{"compound": "TaHSeS", "space_group": "No. 160", "method": "r2SCAN+rVV10", "energy above hull [meV/atom]": 1, "cohesive energy [eV/atom]": 5.05, "density [g/cm³]": 7.57, "formation energy with spin-orbit coupling [eV/atom]": -0.929}
{"compound": "C3H5N3O4S", "space_group": "No. 2", "method": "r2SCAN+rVV10", "energy above hull [meV/atom]": 290, "cohesive energy [eV/atom]": 4.43, "density [g/cm³]": 1.89}
{"compound": "YBrCl2", "space_group": "No. 12", "method": "r2SCAN+rVV10", "energy above hull [meV/atom]": 18, "cohesive energy [eV/atom]": 4.61, "density [g/cm³]": 3.17}
{"compound": "AsBr5Cl6", "space_group": "No. 2", "method": "r2SCAN+rVV10", "energy above hull [meV/atom]": 39, "cohesive energy [eV/atom]": 1.86, "density [g/cm³]": 3.32}
{"compound": "Ba2CdUO6", "space_group": "No. 225", "method": "r2SCAN meta-GGA", "energy above hull [meV/atom]": 20, "cohesive energy [eV/atom]": 5.72, "density [g/cm³]": 7.40, "formation energy with spin-orbit coupling [eV/atom]": -2.980}
{"compound": "Tl2Ag2ThTe4", "space_group": "C2/m", "method": "r2SCAN+rVV10", "energy above hull [meV/atom]": 12, "cohesive energy [eV/atom]": 3.72, "density [g/cm³]": 8.01, "formation energy with spin-orbit coupling [eV/atom]": -0.639}
{"compound": "C14H8Br6", "space_group": "P-1", "method": "r2SCAN+rVV10", "energy above hull [meV/atom]": 163, "cohesive energy [eV/atom]": 4.81, "density [g/cm³]": 2.73}
{"compound": "Fe4(P4O13)(PO4)(P2O7)", "space_group": "No. 2", "method": "r2SCAN+U", "energy above hull [meV/atom]": 29, "density [g/cm³]": 3.09}
{"compound": "GaSnI2Br", "space_group": "No. 63", "method": "r2SCAN+rVV10", "energy above hull [meV/atom]": 73, "cohesive energy [eV/atom]": 2.68, "density [g/cm³]": 4.95, "formation energy with spin-orbit coupling [eV/atom]": -0.485}
{"compound": "IrAsCl2", "space_group": "No. 156", "method": "r2SCAN+rVV10", "energy above hull [meV/atom]": 45, "cohesive energy [eV/atom]": 3.99, "density [g/cm³]": 6.44, "formation energy with spin-orbit coupling [eV/atom]": -0.658}
{"compound": "AlCr3VS8", "space_group": "R3m", "method": "r2SCAN meta-GGA", "energy above hull [meV/atom]": 6, "cohesive energy [eV/atom]": 4.34, "density [g/cm³]": 3.43}
{"compound": "C13H9BrN4", "space_group": "No. 9", "method": "r2SCAN+rVV10", "energy above hull [meV/atom]": 318, "cohesive energy [eV/atom]": 5.17, "density [g/cm³]": 1.73}
{"compound": "K3BiS3", "space_group": "No. 198", "method": "r2SCAN+rVV10", "energy above hull [meV/atom]": 0.0, "cohesive energy [eV/atom]": 3.23, "density [g/cm³]": 3.42, "formation energy with spin-orbit coupling [eV/atom]": -1.117}
{"compound": "CH7N7O4", "space_group": "P-1", "method": "r2SCAN+rVV10", "energy above hull [meV/atom]": 482, "cohesive energy [eV/atom]": 3.84, "density [g/cm³]": 1.78}
{"compound": "KPbB5O9", "space_group": "No. 14", "method": "r2SCAN meta-GGA", "energy above hull [meV/atom]": 0.0, "cohesive energy [eV/atom]": 6.21, "density [g/cm³]": 3.80, "formation energy with spin-orbit coupling [eV/atom]": -2.432}
{"compound": "CuAsO4", "space_group": "No. 12", "method": "r2SCAN+rVV10", "energy above hull [meV/atom]": 129, "cohesive energy [eV/atom]": 4.04, "density [g/cm³]": 4.81}
{"compound": "Tl2NbSCl5", "space_group": "No. 107", "method": "r2SCAN+rVV10", "energy above hull [meV/atom]": 0.0, "cohesive energy [eV/atom]": 3.73, "density [g/cm³]": 5.02, "formation energy with spin-orbit coupling [eV/atom]": -1.338}
{"compound": "C4H8ClF2NO2", "space_group": "No. 14", "method": "r2SCAN+rVV10", "energy above hull [meV/atom]": 147, "cohesive energy [eV/atom]": 4.28, "density [g/cm³]": 1.81}
{"compound": "K2(N3)Cl", "space_group": "No. 127", "method": "r2SCAN meta-GGA", "energy above hull [meV/atom]": 27, "cohesive energy [eV/atom]": 3.74, "density [g/cm³]": 2.14}
{"compound": "NaSrCrF6", "space_group": "P21/c", "method": "r2SCAN+U", "energy above hull [meV/atom]": 0.0, "density [g/cm³]": 3.72}
{"compound": "BaAg2GeSe3S", "space_group": "P1", "method": "r2SCAN+rVV10", "energy above hull [meV/atom]": 3, "cohesive energy [eV/atom]": 3.84, "density [g/cm³]": 5.63}
{"compound": "K2SrCuCl5", "space_group": "Cmc21", "method": "r2SCAN+rVV10", "energy above hull [meV/atom]": 33, "cohesive energy [eV/atom]": 3.72, "density [g/cm³]": 2.84}
{"compound": "FrAsSe3", "space_group": "No. 4", "method": "r2SCAN+rVV10", "energy above hull [meV/atom]": 0.0, "density [g/cm³]": 5.17, "formation energy with spin-orbit coupling [eV/atom]": -0.591}
{"compound": "Sr3GeCl2", "space_group": "Immm", "method": "r2SCAN+rVV10", "energy above hull [meV/atom]": 32, "cohesive energy [eV/atom]": 3.85, "density [g/cm³]": 3.67}